We ran DFT-PBE on Al3As2InPSb (Amm2, orthorhombic) and found that its unit cell volume (16 atoms) is 412.0 Å³.
We ran r2SCANh on P32PbSi8Sn8Zn15 (P-4, tetragonal) and found that its unit cell volume is 1347 Å³, its number of atoms in the cell is 64 and its volume per atom is 21.04 Å³.
We ran DFT-PBEsol on Al4As3P (P-43m, cubic) and found that its unit cell volume is 178.0 Å³ and its number of formula units Z is 1.
We ran DFT (LDA) on MgSe (P4/nmm, tetragonal) and found that its unit cell volume (Z = 2) is 87.80 Å³ and its volume per atom is 21.95 Å³.
We ran DFT-PBEsol on AlRuTaTi (Pmmm, orthorhombic) and found that its unit cell volume is 60.57 Å³ and its number of formula units Z is 1.
We ran hybrid DFT (HSE06) on Al2Cu3La (P6/mmm, hexagonal) and found that its unit cell volume is 104.1 Å³ and its number of formula units Z is 1.
We ran DFT-PBEsol on Al12Cu3Nb8Ni (R-3m, rhombohedral) and found that its unit cell volume (hexagonal axes) is 1068 Å³ and its number of atoms in the cell is 72.
When Ca3Au2 (P-3m1) is calculated with DFT (r2SCAN), the unit cell volume (5 atoms) is 139.3 Å³.
We ran DFT (r2SCAN) on B2Mg4Sn (C2/m, monoclinic) and found that its unit cell volume (112 atoms) is 1874 Å³ and its volume per atom is 16.73 Å³.
When AgCuMo3Ti3 (R3, rhombohedral) is calculated with N12, the unit cell volume (hexagonal axes) is 367.6 Å³ and the number of atoms in the cell is 24.
We ran DFT (r2SCAN) on Li2AgF3 (P-3m1) and found that its unit cell volume is 59.46 Å³, its number of atoms in the cell is 6 and its volume per atom is 9.910 Å³.
We ran DFT (r2SCAN) on La3LuO24W6 (P1, triclinic) and found that its unit cell volume (Z = 1) is 498.6 Å³ and its volume per atom is 14.67 Å³.